Zr10CrSb4As [I422, tetragonal], Mössbauer hyperfine parameters of 121Sb by DFT (r2SCAN) -> Sb isomer shift δ (vs. InSb) 2.20 mm/s, antimony nuclear quadrupole coupling e²Qq 5.25 mm/s, electric field gradient (EFG) Vzz at antimony nuclei 12.0 ×10²¹ V/m², Sb quadrupolar asymmetry parameter ηQ 0.98